First-principles data

SrPtTeO₆ (P312, #149); r²SCAN; unit cell volume (Z = 1): 128.4 Å³
ordered Cd₀.₈Zn₀.₂S₀.₄Se₀.₆ (Imm2, #44); AM05; unit cell volume: 520.1 Å³; number of atoms in the cell: 20; volume per atom: 26.01 Å³
Li3Ge4Br11 (P-1); r²SCAN; unit cell volume (Z = 2): 1094 Å³
RbBr (Pm-3m); optB88-vdW; unit cell volume: 69.91 Å³; number of atoms in the cell: 2; volume per atom: 34.95 Å³
MgTaN₂ (I4₁/amd, #141); optB86b-vdW; unit cell volume (16 atoms): 163.3 Å³; volume per atom: 10.21 Å³
AgGaGeSe₄ (I4̄, #82); r2SCAN+rVV10; unit cell volume: 355.2 Å³; number of atoms in the cell: 14
InPtZn (Imma); GGA-PBEsol; unit cell volume (12 atoms): 201.3 Å³
Li₅AgCu₄ (Cmmm, #65); HSE12; unit cell volume (20 atoms): 287.9 Å³; volume per atom: 14.40 Å³
PdCoO₂ delafossite; r²SCAN; unit cell volume (hexagonal axes): 122.8 Å³; number of formula units Z: 3
Ca2AuCuP2 (P-6m2); GGA-PBEsol; unit cell volume: 115.0 Å³; number of formula units Z: 1
TlBa₂YCu₂O₇ (P4/mmm, #123); r2SCAN+U; unit cell volume (Z = 1): 186.3 Å³
Pt; MS-B86bl; unit cell volume: 59.73 Å³; number of atoms in the cell: 4; volume per atom: 14.93 Å³